First-principles data

Crystal	Symmetry	Case	Method	Remark	Result
Sc2Bi2Sb2Te9	Cm	sheet, 1 layer	N12	-	surface EA 3.9 eV
monoclinic CuMg₂O₈V₂	P2₁/c	-	r2SCAN+U	-	mean atomic volume 11 Å³/atom
Ta₀.₅Al₀.₅ metallic glass	-	-	r2SCAN	a learned potential made the glass; some cells are partly ordered	harmonic phonon specific heat at 100 K 0.131 kJ/(kg K); harmonic phonon specific heat at 150 K 0.172 kJ/(kg K); harmonic phonon specific heat at 200 K 0.195 kJ/(kg K); harmonic phonon specific heat at 250 K 0.209 kJ/(kg K); harmonic phonon specific heat at room temperature 0.217 kJ/(kg K); harmonic phonon specific heat at 400 K 0.226 kJ/(kg K)
triclinic Bi₂MnO₈Pd₃	P1̄	-	r2SCAN+U	-	elastic modulus c24 -5.1 GPa; elastic modulus c25 9.2 GPa; elastic modulus c26 14.2 GPa; elastic modulus c34 27.7 GPa; elastic modulus c35 -3.4 GPa; elastic modulus c36 -1.3 GPa
orthorhombic As₄GeZn₂	Pnma	-	r2SCAN shifted to the HSE06 gap	-	computed energy difference ΔE (absorption onset minus band gap) 0.40 eV; direct optical absorption onset E_onset at 10 μm⁻¹ 2.00 eV; α_dir(589 nm) 12 per μm; theoretical maximum power conversion efficiency of a 0.5 μm thick solar cell from direct absorption 20.9 %
triclinic C₁₂H₁₈O₂	P1̄	-	r2SCAN+rVV10 shifted to the HSE06 gap	-	direct optical absorption onset E_onset at 1 μm⁻¹ 6.80 eV; computed energy difference ΔE (absorption onset minus band gap) 2.03 eV; direct optical absorption onset E_onset at 10 μm⁻¹ 7.10 eV; α_dir(589 nm) 0.00 per μm; theoretical maximum power conversion efficiency of a 0.5 μm thick solar cell from direct absorption 0.0 %
BaSrCd2Bi2H2	P4mm	1 + 1 superlattice	PET-OMAD-S (machine-learned potential)	-	bulk modulus 35 GPa
orthorhombic CGaHf₃	Cmcm	-	r2SCAN	-	bulk modulus 157 GPa
cubic Ca₄P₄Si	P4̄3n	-	r2SCAN+rVV10	-	bulk modulus 63 GPa
Ti4OS8Cl6	C2/c	-	r2SCAN+rVV10 shifted to the HSE06 gap	-	refractive index extrapolated to infinite wavelength 2.24; ε∞ 5.01; index of refraction at 589 nm 2.38; static electronic birefringence 0.028; birefringence at 589 nm 0.038; direct optical absorption onset E_onset at 1 μm⁻¹ 2.78 eV
orthorhombic AgNaTe	Pnma	-	r2SCAN+rVV10	-	G 17 GPa; elastic modulus 45 GPa
monoclinic C₁₀H₁₃BrO₂	P2₁	-	r2SCAN+rVV10 shifted to the HSE06 gap	-	refractive index extrapolated to infinite wavelength 1.70; ε∞ 2.89; index of refraction at 589 nm 1.73; static electronic birefringence 0.217; birefringence at 589 nm 0.247; Abbe number (νd) 33
orthorhombic Cu₆HoPd₆ (0 0 1) surface	Immm	-	the study of adsorption in HSE06 (starting from r2SCAN's structures)	-	DFT-HSE06 adsorption energy of atomic hydrogen -0.63 eV; E_ads of CO (HSE06) -1.286 eV; HSE06-calculated ΔE_H* − ΔE_CO* 0.66 eV
monoclinic As₂Te₆Ti	C2/m	-	r2SCAN+rVV10	-	bulk interlayer spacing 6.27 angstrom; shortest distance between atoms in adjacent layers 3.58 angstrom
tetragonal AgLiMoO₄	I4̄	-	SevenNet-0 (machine-learned potential)	-	Voigt–Reuss–Hill shear modulus 8.56 GPa; isotropic Young's modulus in the Voigt–Reuss–Hill (VRH) scheme 23.66 GPa; c11 42.55 GPa; c12 23.99 GPa; c13 31.53 GPa; c33 43.01 GPa
orthorhombic AuSe₃SrY	Cmcm	-	SCAN+rVV10	doubtful: it includes the strain energy of another functional's geometry	E_f -1.7 eV per atom